r²SCAN+rVV10 with HSE06 band edges run on MoSeS [P-6m2], Re on Mo's site, site 1d at 1/3 2/3 0.5 (remark: further charges may be stable) finished: donor level (+1/0) above Ev = 0.93 eV, donor level (+1/0) below Ec = 0.06 eV
HSE run on sulvanite-type copper tantalum sulfide, substitutional Cl impurity at the S site (ClS) finished: donor level (+1/0) above Ev = 1.90 eV, donor level (+1/0) below Ec = 1.02 eV, acceptor level (0/-1) above Ev = 2.74 eV, acceptor level (0/-1) below Ec = 0.18 eV